Calculated properties

PBEsol+DMFT predicts that Hf3Fe2Ni in P4/mmm has a γ of 14.328 mJ/(mol K²). PBEsol+DMFT gives Pd3AgAuSn in Pm a γ of 2.958 mJ/(mol K²). PBEsol+DMFT gives WMoN in Pmmn a γ of 2.421 mJ/(mol K²). PBEsol+DMFT gives Al$_{5}$Ni$_{2}$Zr in I4/mmm a γ of 5.984 mJ/(mol K²). PBEsol+DMFT predicts that a (110) film of Co2PtAl3 (about 8 Å thick (on the ordered crystal's own axes), with Ru for the outermost Al) has a γ of 65.64 mJ/(mol K²). PBEsol+DMFT gives RhTi$_{3}$ in Pm$\bar{3}$m a γ of 25.076 mJ/(mol K²). PBEsol+DMFT gives PdFeSe$_{4}$ in P2$_{1}$/c a γ of 13.452 mJ/(mol K²). PBEsol+DMFT gives MoV$_{2}$Se$_{6}$ in P$\bar{6}$m2 a γ of 30.087 mJ/(mol K²).